Calculated properties

At the r²SCAN with HSE06 band edges level, a Ge vacancy (V_Ge) in GeIrSe [P2₁, monoclinic] (crystallographic site 2a located at 0.15, 0, 0.13) (remark: further charges may be stable) shows a (+1/0) donor level above the valence band of 0.27 eV, a donor ionization energy (+1/0) of 1.09 eV, an acceptor ionization energy (0/−1) of 1.03 eV and a (0/−1) acceptor level below the conduction band of 0.32 eV.
According to r²SCAN+rVV10 with HSE06 band edges, a vanadium dopant on a Ge site in Ag₂GeTeS₂ [Imm2, orthorhombic] has an acceptor ionization energy (0/−1) of 0.88 eV and a (0/−1) acceptor level below the conduction band of 0.10 eV.
At the r²SCAN level, interstitial C in amorphous La2Si2O7 (mean over sites) (remark: the same calculation in HSE06 failed its lab check; a learned potential made the glass) shows a (+4/+3) transition level above the valence band of 2.52 eV, a (+3/+2) triple donor level above the valence band of 0.52 eV, a (+2/+1) double donor level above the valence band of 2.82 eV, a (+1/0) donor level above the valence band of 2.64 eV, an acceptor ionization energy (0/−1) of 2.69 eV and a (−1/−2) double acceptor level above the valence band of 3.10 eV.
According to DD-RSH-CAM, In on Cd's site in Cu2CdSiSe2S2 [C2] has a (+1/0) donor level above the valence band of 2.09 eV, a donor ionization energy (+1/0) of 0.32 eV, an acceptor ionization energy (0/−1) of 2.16 eV and a (0/−1) acceptor level below the conduction band of 0.25 eV.
According to r²SCAN with HSE06 band edges, an O-on-F antisite (O_F) in ZnWO₃F₂ [Cmcm, orthorhombic] has a (+1/0) donor level above the valence band of 0.96 eV, a donor ionization energy (+1/0) of 4.08 eV, an acceptor ionization energy (0/−1) of 1.90 eV and a (0/−1) acceptor level below the conduction band of 3.14 eV.
At the HSE level, C on O's site in monoclinic ZrO2 [P21/c] (remark: C_O(+6) may not be converged; the host may rearrange around C_O(+4)) shows a (+6/+4) transition level above the valence band of 2.47 eV and a (+6/+4) transition level below the conduction band of 2.73 eV.
According to HSE, a Si dopant on a N site (Si_N) in wurtzite-derived Mg₂PN₃ (8b position, fractional coordinates 0.14, 0.2, 0.55) has an acceptor ionization energy (0/−1) of 2.45 eV and a (0/−1) acceptor level below the conduction band of 2.62 eV.
According to r²SCAN with HSE06 band edges, a Ga dopant on a Si site (Ga_Si) in orthorhombic FeSi₂ (Wyckoff position 16g (0.13, 0.23, 0.45)) has an acceptor ionization energy (0/−1) of 0.28 eV and a (0/−1) acceptor level below the conduction band of 1.31 eV.
At the r²SCAN+rVV10 with HSE06 band edges level, a Bi vacancy (V_Bi) in Ca₄Bi₂O [I4/mmm, tetragonal] shows a (+2/+1) double donor level above the valence band of 0.39 eV, a (+2/+1) double donor level below the conduction band of 1.04 eV, a (+1/0) donor level above the valence band of 1.38 eV and a donor ionization energy (+1/0) of 0.05 eV.
At the DD-RSH-CAM level, a Se vacancy (V_Se) in Y₂MgSe₄ [Fd3̄m, cubic] (remark: further charges may be stable) shows a (+2/+1) double donor level above the valence band of 2.32 eV, a (+2/+1) double donor level below the conduction band of 0.34 eV, a (+1/0) donor level above the valence band of 2.50 eV and a donor ionization energy (+1/0) of 0.16 eV.
At the r²SCAN with HSE06 band edges level, a Si dopant on an Al site (Si_Al) in TiFeIrAl [F4̄3m, cubic] shows a (+1/0) donor level above the valence band of 1.62 eV and a donor ionization energy (+1/0) of 0.00 eV.
At the HSE level, H in an interstitial position (Hᵢ) in Cs₂C₂O₄ [P2₁/c, monoclinic] shows a (+1/−1) transition level above the valence band of 3.14 eV and a (+1/−1) transition level below the conduction band of 2.78 eV.
At the PBE0 level, the C-Hf pair (C_O–Hf_Si) in quartz (SiO₂) [P3₂21, trigonal] (remark: C_O–Hf_Si(-1) has rearranged away from the named sites) shows an acceptor ionization energy (0/−1) of 4.46 eV.
At the HSE level, a S dopant on an As site (S_As) in monoclinic ZnAs₂ (crystallographic site 4e, x/a = 0.07, y/b = 0.74, z/c = 0.89) (remark: further charges may be stable) shows a (+1/−1) transition level above the valence band of 0.82 eV and a (+1/−1) transition level below the conduction band of 0.10 eV.
According to r²SCAN with HSE06 band edges, H in an interstitial position (Hᵢ) in Zn₃GaAlSe₆ [R3, rhombohedral] has a (+1/−1) transition level above the valence band of 1.59 eV and a (+1/−1) transition level below the conduction band of 0.99 eV.
At the HSE level, an Al vacancy (V_Al) in GaAl₂As₃ [Cc, monoclinic] (crystallographic site 4a located at 0.5, 0.08, 0.5) (remark: further charges may be stable) shows a (+1/−1) transition level above the valence band of 0.70 eV, a (+1/−1) transition level below the conduction band of 1.38 eV, a (−1/−2) double acceptor level above the valence band of 0.98 eV, a (−1/−2) double acceptor level below the conduction band of 1.10 eV, a (−2/−3) triple acceptor level above the valence band of 1.29 eV and a (−2/−3) triple acceptor level below the conduction band of 0.79 eV.